{"compound": "MnNi2Al5 intermetallic", "space_group": "I4/mmm, #139", "method": "r2SCAN meta-GGA", "optical dielectric constant (real part, 633 nm)": -3.0, "ε2 at 633 nm": 25}
{"compound": "Zr2GeAs3", "space_group": "P-4m2, #115", "method": "r2SCAN meta-GGA", "optical dielectric constant (real part, 633 nm)": 8.4, "ε2 at 633 nm": 15}
{"compound": "La2IrAu3Al4 intermetallic", "space_group": "P-4m2, #115", "method": "r2SCAN meta-GGA", "optical dielectric constant (real part, 633 nm)": -3.1, "ε2 at 633 nm": 14}
{"compound": "Sc4Hf4Zr intermetallic", "space_group": "C2/m, #12", "method": "r2SCAN meta-GGA", "optical dielectric constant (real part, 633 nm)": 0.98, "ε2 at 633 nm": 22}
{"compound": "ZrTaGa2 intermetallic", "space_group": "Pnma, #62", "method": "r2SCAN meta-GGA", "optical dielectric constant (real part, 633 nm)": 3.7, "ε2 at 633 nm": 22}
{"compound": "Hf5ZrZn4", "space_group": "P4/mmm", "method": "r2SCAN meta-GGA", "optical dielectric constant (real part, 633 nm)": 3.4, "ε2 at 633 nm": 25}
{"compound": "La2PTe", "space_group": "R-3m, #166", "method": "r2SCAN+rVV10", "optical dielectric constant (real part, 633 nm)": 6.5, "ε2 at 633 nm": 1.6}
{"compound": "Rh3GeB", "space_group": "P4/mbm, #127", "method": "r2SCAN meta-GGA", "optical dielectric constant (real part, 633 nm)": 4.6, "ε2 at 633 nm": 24}
{"compound": "IrPdAl2 intermetallic", "space_group": "Fm-3m, #225", "method": "r2SCAN meta-GGA", "optical dielectric constant (real part, 633 nm)": -7.1, "ε2 at 633 nm": 7.0}
{"compound": "Y3Ni2Ga9 intermetallic", "space_group": "Immm, #71", "method": "r2SCAN meta-GGA", "optical dielectric constant (real part, 633 nm)": 5.6, "ε2 at 633 nm": 25}
{"compound": "erbium titanium silicide Er2Ti3Si4", "space_group": "P4_12_12, #92", "method": "r2SCAN meta-GGA", "optical dielectric constant (real part, 633 nm)": 4.7, "ε2 at 633 nm": 17}
{"compound": "strontium ruthenium germanide SrRuGe3", "space_group": "P6_3/mmc, #194", "method": "r2SCAN meta-GGA", "optical dielectric constant (real part, 633 nm)": 27, "ε2 at 633 nm": 21}
{"compound": "tungsten rhodium boride W2RhB2", "space_group": "Immm, #71", "method": "r2SCAN meta-GGA", "optical dielectric constant (real part, 633 nm)": 3.2, "ε2 at 633 nm": 33}
{"compound": "Ba2Pd6BiAs", "space_group": "R-3m", "method": "r2SCAN meta-GGA", "optical dielectric constant (real part, 633 nm)": 1.9, "ε2 at 633 nm": 17}
{"compound": "V7Sn", "space_group": "I4/mmm", "method": "r2SCAN meta-GGA", "optical dielectric constant (real part, 633 nm)": 2.3, "ε2 at 633 nm": 23}
{"compound": "LuMg3Rh4 intermetallic", "space_group": "R-3m, #166", "method": "r2SCAN meta-GGA", "optical dielectric constant (real part, 633 nm)": -5.3, "ε2 at 633 nm": 12}